Simulation summary

ZnIn3As3Se (space group R3m) by r2SCAN+rVV10 → net moment 0.00 μB/formula unit
SrAl2O4 (space group P21) by r²SCAN → net moment 0.00 μB/formula unit
dicobalt silicide (space group Fm-3m, cubic) by PBE (remark: other calculations of this phase find no net moment) → net moment 0.56 μB/formula unit
InPdLa3S7 (space group P63, hexagonal) by r²SCAN → net moment 2.00 μB/formula unit
barium thiosilicate (space group P21/m, monoclinic) by PBE → net moment 0.00 μB/formula unit
CoMnP (space group P-62m, hexagonal) by r²SCAN → net moment 3.17 μB/formula unit
LaCoBN (space group P4/nmm) by r²SCAN → net moment 0.00 μB/formula unit
FeTl2KF6 (space group Fm-3m, cubic) by PBE+U (remark: another spin order may be lower) → net moment 5.0 μB/formula unit
Al2Be2Yb2O7 (space group R-3m, rhombohedral) by PBE → net moment 0.00 μB/formula unit
Fe2LaSi (space group P63/mmc, hexagonal) by LAK (remark: another spin order may be lower) → net moment 4.46 μB/formula unit
RuFe6 (space group C2/m) by PBEsol (remark: another spin order may be lower) → net moment 14.08 μB/formula unit
silver selenide (space group Pnma, orthorhombic) by r2SCAN+rVV10 → net moment 0.00 μB/formula unit
Ge15Si2 (space group F-43m, cubic) by HSE06 → net moment 0.00 μB/formula unit
EuGa2Te4 (space group Cccm) by r2SCAN+rVV10 (remark: the magnetic order is undecided) → net moment 0.00 μB/formula unit
CuSrP (space group P63/mmc, hexagonal) by PBE → net moment 0.00 μB/formula unit
Bi3YO6 (space group R-3, rhombohedral) by r2SCAN+rVV10 → net moment 0.00 μB/formula unit